Calculated properties

formula, symmetry, theory, remark, result
Hf2Sc9Zr, "Immm, no. 71", r2SCAN, -, cell volume 574.2 Å³; number of atoms in the cell 24
TiNBr (titanium nitride bromide), "R-3m, no. 166", r2SCAN+D3(BJ), -, "conventional cell volume (hexagonal axes, Z = 6) 289.0 Å³; volume per atom 16.06 Å³"
BGaN2, "P-6m2, no. 187", LDA, doubtful: it relaxed to a cell whose proportions differ from the given one's by over 8%, cell volume 48.32 Å³; number of formula units Z 1
BaFe4O7, "P6_3/m, no. 176", HSE06, not the ground state, unit cell volume (24 atoms) 322.7 Å³
ScCr5, C2/m, MACE-MPA-0 (machine-learned potential), -, conventional cell volume 157.6 Å³; number of formula units Z 2; volume per atom 13.13 Å³
Cu2Ge2Se3, I213, r2SCAN+rVV10, -, unit cell volume (Z = 4) 651.6 Å³; volume per atom 23.27 Å³
NbSi8Ti2V, "C222, no. 21", MACE-MPA-0 (machine-learned potential), -, cell volume V 333.4 Å³; number of formula units Z 2
NbO8Ti3, "C2/m, no. 12", SevenNet-l3i5 (machine-learned potential), -, unit cell volume (Z = 2) 267.3 Å³
SiTe3Y, "R-3, no. 148", r2SCAN+rVV10, -, "cell volume (hexagonal axes, Z = 6) 993.6 Å³"
Ag3S4Sb, "Pmn2_1, no. 31", HSE06, -, unit cell volume 394.2 Å³; number of atoms in the cell 16
AlGa2Zn3, "P6_3/mmc, no. 194", r2SCAN, -, volume of the conventional unit cell 189.0 Å³; number of atoms in the cell 12
LaPd2Ti4, "P4/nmm, no. 129", r2SCAN, -, conventional cell volume 266.4 Å³; number of formula units Z 2
GeN2OSi, "P2_1, no. 4", MACE-MPA-0 (machine-learned potential), -, unit-cell volume (10 atoms) 132.3 Å³
Pd8In2Bi, P4/mmm, r2SCAN, -, conventional cell volume 189.2 Å³; number of formula units Z 1
AsBa6Mo5O24, "P-1, no. 2", r2SCAN, -, conventional cell volume 1200 Å³; number of formula units Z 2
F4HgMg, "P2_1/c, no. 14", r2SCAN+rVV10, -, conventional cell volume 147.1 Å³; number of formula units Z 2
2H-copper scandium oxide, -, WC, -, cell volume 100.7 Å³; number of atoms in the cell 8; volume per atom 12.58 Å³
RhSnTe4, "C2/m, no. 12", r2SCAN+rVV10, -, unit cell volume 337.4 Å³; number of atoms in the cell 12
O6SrTi2Tl2, "I4/mmm, no. 139", PBEsol, -, unit cell volume 336.6 Å³; number of formula units Z 2
AlFe2Ti3, "P4/mmm, no. 123", SevenNet-0 (machine-learned potential), -, cell volume (6 atoms) 84.34 Å³
BiIn2Ni3, "P-6m2, no. 187", HISS, -, unit cell volume (Z = 1) 104.3 Å³
Hg2Mg5S4Se3, "R3m, no. 160", r2SCAN, -, "unit cell volume (hexagonal axes, Z = 3) 1054 Å³; volume per atom 25.09 Å³"
Mn2Ni3Pd3, "P-4m2, no. 115", LDA, -, cell volume V (8 atoms) 97.12 Å³; volume per atom 12.14 Å³
LuO8Sb2Y, "C2, no. 5", HSE06, -, unit-cell volume 292.0 Å³; number of atoms in the cell 24